Computed values

Si2SnGe [P-4m2], 2 + 2 superlattice; GFN1-xTB (tight binding); VRH shear modulus G 29.72 GPa; Young's modulus (Voigt–Reuss–Hill average) 78.29 GPa; ν_VRH 0.317; empirically estimated Vickers hardness 4.487 GPa; longitudinal sound velocity vl (polycrystalline) 5.205 km s⁻¹; transverse acoustic velocity vT in polycrystalline form 2.693 km s⁻¹
VMo2 [P-3m1]; PET-OMat-S (machine-learned potential); VRH shear modulus G 83.37 GPa; Young's modulus (Voigt–Reuss–Hill average) 223.3 GPa; C11 336.5 GPa; C12 167.9 GPa; C13 190.2 GPa; C33 313.7 GPa
Sc4BiTe3 [Pmmm]; MACE-MPA-0 (machine-learned potential); VRH shear modulus G 28.73 GPa; Young's modulus (Voigt–Reuss–Hill average) 73.89 GPa; ν_VRH 0.286; longitudinal sound velocity vl (polycrystalline) 3.951 km s⁻¹; transverse acoustic velocity vT in polycrystalline form 2.163 km s⁻¹; Debye temperature from elastic constants 242.1 K
W4V2CN5 [P3m1]; PET-OMAD-S (machine-learned potential); VRH shear modulus G 179.8 GPa; Young's modulus (Voigt–Reuss–Hill average) 459.6 GPa; C11 578.8 GPa; C12 240.6 GPa; C13 219.3 GPa; C33 587.7 GPa
ZrTiNi2Si2 [R3m], on the lattice of ZrTiPt2Si2; PBEsol; VRH shear modulus G 61.03 GPa; Young's modulus (Voigt–Reuss–Hill average) 143.7 GPa; C11 159.5 GPa; C12 31.03 GPa; C13 33.36 GPa
Hf2IrSi2 [C2/m]; MACE-MPA-0 (machine-learned potential); VRH shear modulus G 87.02 GPa; Young's modulus (Voigt–Reuss–Hill average) 223.1 GPa; ν_VRH 0.282; longitudinal sound velocity vl (polycrystalline) 4.856 km s⁻¹; transverse acoustic velocity vT in polycrystalline form 2.676 km s⁻¹; Debye temperature from elastic constants 348.4 K
Ga2AlN2P [Imm2]; r²SCAN; VRH shear modulus G 85.87 GPa; Young's modulus (Voigt–Reuss–Hill average) 215.2 GPa; ν_VRH 0.253; empirically estimated Vickers hardness 12.97 GPa; longitudinal sound velocity vl (polycrystalline) 7.565 km s⁻¹
K2PbSnCl6 [R3]; MACE-MPA-0 (machine-learned potential); VRH shear modulus G 4.58 GPa; Young's modulus (Voigt–Reuss–Hill average) 12.50 GPa; C11 21.67 GPa; C12 14.20 GPa; C13 13.26 GPa; C33 16.91 GPa
BaCdO2 [P3_121]; PBEsol; VRH shear modulus G 17.47 GPa; Young's modulus (Voigt–Reuss–Hill average) 48.66 GPa; C11 105.7 GPa; C12 74.97 GPa; C13 57.47 GPa
LiSc4Ru2 [R-3m]; PET-OMat-S (machine-learned potential); VRH shear modulus G 22.18 GPa; Young's modulus (Voigt–Reuss–Hill average) 61.24 GPa; C11 108.8 GPa; C12 66.62 GPa; C13 77.43 GPa; C33 110.2 GPa
Ta8Ag3Au [P1]; EAM (force field) (remark: doubtful: it relaxed to a cell whose proportions differ from the given one's by over 8%); VRH shear modulus G 50.48 GPa; Young's modulus (Voigt–Reuss–Hill average) 136.6 GPa; Γ-point frequency of the computational cell's topmost phonon branch 170.3 cm^-1; mixing energy relative to Ta2Au and Ta2Ag in the C2/m structure -4.591 meV per atom; ν_VRH 0.353; longitudinal sound velocity vl (polycrystalline) 3.861 km s⁻¹
SrLuZn2Ga2 [P-3m1]; SevenNet-l3i5 (machine-learned potential); VRH shear modulus G 23.46 GPa; Young's modulus (Voigt–Reuss–Hill average) 61.52 GPa; C11 109.3 GPa; C12 49.70 GPa; C13 37.49 GPa; C33 56.29 GPa